Co6Ni9Ga in P-6m2 by phonons alone in PBEsol, with the spins held in order, at 300 K → phonon-limited resistivity at 300 K 5.66 μΩ cm, phonon-limited mean free path of electrons at 300 K 30.2 nm
C4 Mo1 Ti3 in R-3m, #166, spin-orbit: if heavy by phonons alone in r2SCAN, at 300 K → phonon-limited resistivity at 300 K 50.29 μΩ cm, mean free path of electrons at 300 K in r2SCAN, with any correction for spin-orbit coupling 12.7 nm